Computed values

[r2SCAN] LiMgAlH₆ in R3: conventional cell volume (hexagonal axes) = 250.3 Å³, number of formula units Z = 3, volume per atom = 9.270 Å³